First-principles data

* Li₂PbP₂O₇ (space group R32, no. 155): DFT (r2SCAN) volume of the conventional unit cell (hexagonal axes) 520.2 Å³, number of atoms in the cell 36
* TaHfInC (space group P-3m1, no. 164): SCAN unit cell volume (Z = 2) 129.4 Å³, volume per atom 16.18 Å³
* CsSc₃Th₂Se₆ (space group R-3m, no. 166): DFT (r2SCAN) cell volume (hexagonal axes, 36 atoms) 904.7 Å³
* CoGaSb₂ (space group P1, no. 1): r2SCAN+rVV10 unit cell volume (80 atoms) 1666 Å³, volume per atom 20.83 Å³
* In2CrTe4 (space group P-3m1): r2SCAN+rVV10 volume of the conventional unit cell 230.6 Å³, number of atoms in the cell 7
* Ti₂Ag (space group I4/mmm, no. 139): EAM (force field) cell volume V 107.4 Å³, number of formula units Z 2
* Sb₃Al₂GaP₂As₄ (space group Cm, no. 8): DFT (PBE) volume of the conventional unit cell (Z = 2) 600.1 Å³, volume per atom 25.01 Å³
* zinc-blende GaP (space group F-43m, no. 216): GFN1-xTB (tight binding) volume of the conventional unit cell (8 atoms) 180.2 Å³
* W₂Ru₃Ir₃ (space group P-6m2, no. 187): MS2 volume of the unit cell (8 atoms) 111.4 Å³
* SnGe (space group P63/mmc): GFN1-xTB (tight binding) volume of the unit cell 85.57 Å³, number of formula units Z 2
* CuAg (space group Pmma, no. 51): DFT (PBEsol) unit cell volume (4 atoms) 56.30 Å³
* K2Rh2SeS3 (space group Cm): hybrid DFT (HSE06) unit cell volume 332.4 Å³, number of formula units Z 2
* Pb₃TiO₅ (space group Pnma, no. 62): DFT (r2SCAN) unit-cell volume (36 atoms) 639.4 Å³
* C12H12Cl4AuN2 (space group P-1): r2SCAN+D3(BJ) unit cell volume 358.9 Å³, number of atoms in the cell 31
* CaGe₂Cl₄ (space group R-3m, no. 166): HSEsol cell volume V (hexagonal axes, Z = 3) 635.0 Å³
* Ti5NbC5 (space group Cm): r2SCAN+rVV10 volume of the conventional unit cell (22 atoms) 247.3 Å³
* HgZnBe₂Te₄ (space group I-4, no. 82): r2SCAN+rVV10 unit cell volume (16 atoms) 422.2 Å³, volume per atom 26.39 Å³
* HfRh2Sn2 (space group I4/mmm): DFT (r2SCAN) cell volume 196.9 Å³, number of atoms in the cell 10, volume per atom 19.69 Å³
* Li2MgCuF6 (space group P4/mmm): rev-vdW-DF2 unit cell volume (Z = 1) 120.3 Å³, volume per atom 12.03 Å³
* TiSn₂O₆ (space group C2, no. 5): DFT (PBEsol) unit cell volume (18 atoms) 231.0 Å³
* Nb₄MoS₈ (space group P6₃/mmc, no. 194): DFT (r2SCAN) conventional cell volume 478.1 Å³, number of formula units Z 2
* BiNi₂O₄ (space group Fd-3m, no. 227): DFT (r2SCAN) cell volume (56 atoms) 668.6 Å³
* NaLuGeS4 (space group P21): DFT (r2SCAN) cell volume 332.1 Å³, number of atoms in the cell 14, volume per atom 23.72 Å³
* corundum-type V2O3 (space group R-3c): hybrid DFT (HSE06) volume of the unit cell (hexagonal axes) 303.3 Å³, number of formula units Z 6, volume per atom 10.11 Å³
* alpha-WB (space group I4₁/amd, no. 141): SevenNet-0 (machine-learned potential) volume of the conventional unit cell 168.9 Å³, number of formula units Z 8, volume per atom 10.56 Å³
* TaW₂Ge₆ (space group C222, no. 21): vdW-DF3-opt1 unit cell volume (18 atoms) 276.5 Å³
* TiMoC (space group P3m1): PET-OMat-S (machine-learned potential) unit cell volume (3 atoms) 38.04 Å³, volume per atom 12.68 Å³
* HfAuCd₂ (space group F-43m, no. 216): vdW-DF3-opt2 unit cell volume (16 atoms) 309.5 Å³
* Re₂Al₃Ge (space group P4mm, no. 99): DFT (PBE) conventional cell volume (Z = 1) 87.48 Å³, volume per atom 14.58 Å³
* Ti5V2N8 (space group I4/mmm): DFT (r2SCAN) unit cell volume 291.3 Å³, number of atoms in the cell 30
* buetschliite (K₂Ca(CO₃)₂): optB88-vdW cell volume (hexagonal axes) 450.1 Å³, number of atoms in the cell 33
* hexagonal Rb3Sb (space group P63/mmc): DFT (PBEsol) volume of the unit cell 381.4 Å³, number of formula units Z 2